Compound  Symmetry  Functional  Result
AuGaTe$_{2}$  I-42d  PET-MAD-S 1.6 (machine-learned potential)  volume of the conventional unit cell 480.7 Å³; number of formula units Z 4
R8 silicon  -  PBEsol  unit cell volume (hexagonal axes) 426.0 Å³; number of atoms in the cell 24; volume per atom 17.75 Å³
Zr$_{5}$In  Cmmm  PET-OMat-S (machine-learned potential)  cell volume V 274.2 Å³; number of atoms in the cell 12
BaCa$_{3}$Rh  Pm-3m  r2SCAN  cell volume V (Z = 1) 184.7 Å³
BaIr$_{2}$C  P4/mmm  r2SCAN  unit cell volume 83.36 Å³; number of atoms in the cell 4; volume per atom 20.84 Å³
Nb$_{2}$W$_{3}$Ta$_{4}$  P-3m1  SevenNet-0 (machine-learned potential)  cell volume 157.0 Å³; number of atoms in the cell 9; volume per atom 17.45 Å³
InClBr$_{2}$  P1  HSE06+D3  unit-cell volume (Z = 2) 249.6 Å³
NaB$_{2}$  P6/mmm  r2SCAN  volume of the conventional unit cell 34.08 Å³; number of atoms in the cell 3; volume per atom 11.36 Å³
Ca$_{3}$CdCu$_{2}$O$_{6}$  P2/m  r2SCAN  cell volume V (Z = 1) 149.8 Å³
RhCo$_{4}$Al$_{5}$  P4/mmm  PET-OMat-S (machine-learned potential)  volume of the unit cell (Z = 1) 120.0 Å³
K2CdBr2Cl2  C2/m  r2SCAN  unit cell volume 428.8 Å³; number of formula units Z 2; volume per atom 30.63 Å³
Ba$_{3}$In$_{2}$O$_{6}$  I4/mmm  PBEsol  unit-cell volume (Z = 2) 376.6 Å³
tetraindium tritelluride (In$_{4}$Te$_{3}$)  Pnnm  revTPSS  cell volume V 878.9 Å³; number of formula units Z 4; volume per atom 31.39 Å³
CeTiGe  I4/mmm  r2SCAN  unit cell volume 274.8 Å³; number of atoms in the cell 12
MgBi$_{2}$  C2/m  LDA  cell volume V 333.1 Å³; number of atoms in the cell 12
FeSbO4  F222  PET-OMat-S (machine-learned potential)  unit cell volume 310.6 Å³; number of formula units Z 4; volume per atom 12.94 Å³